Calculated properties

Formula & Space group & Theory & Volume of the conventional unit cell (24 atoms) [Å³] \\
\hline
TaWC2 & C2/m & MACE-MPA-0 (machine-learned potential) & 260.5 \\